Computed values

monoclinic In3AsSe3 (No. 8)
functional: r²SCAN+rVV10
unit cell volume: 408.5 Å³
number of formula units Z: 2

tetragonal Ba2Sc2Ge2O (No. 139)
functional: r²SCAN+rVV10
cell volume (Z = 2): 342.2 Å³

tetragonal V4Mo3Ru (No. 123)
functional: r²SCAN
conventional cell volume (8 atoms): 113.0 Å³

ZnSc2Hf (P4/mmm)
functional: PBEsol
unit cell volume: 80.51 Å³
number of formula units Z: 1

rhombohedral Ni3IrO6 (No. 146)
functional: HSE06
volume of the unit cell (hexagonal axes): 300.9 Å³
number of formula units Z: 3

tetragonal Ag2ZnI4 (No. 82)
functional: PBE
unit cell volume (14 atoms): 524.7 Å³

orthorhombic As2S3 (No. 33)
functional: r²SCAN+rVV10
unit cell volume (20 atoms): 499.6 Å³

rhombohedral MgGa2 (No. 166)
functional: SevenNet-0 (machine-learned potential)
unit-cell volume (hexagonal axes): 196.8 Å³
number of atoms in the cell: 9
volume per atom: 21.86 Å³

orthorhombic Cd2ZnS3 (No. 36)
functional: HSE06
unit-cell volume: 563.5 Å³
number of formula units Z: 4
volume per atom: 23.48 Å³

orthorhombic Hf3N2O3 (No. 63)
functional: PBEsol
cell volume (Z = 4): 442.1 Å³
volume per atom: 13.82 Å³

Sr3AlGaAs4 (C2)
functional: PBEsol
cell volume: 950.7 Å³
number of formula units Z: 4

trigonal TiS2 (No. 164)
functional: PBE+D3(BJ)
unit-cell volume (Z = 1): 53.77 Å³